SevenNet-0 (machine-learned potential) predicts that Pt₂FePd [#44] has a unit cell volume of 115.6 Å³, a number of atoms in the cell of 8 and a volume per atom of 14.45 Å³.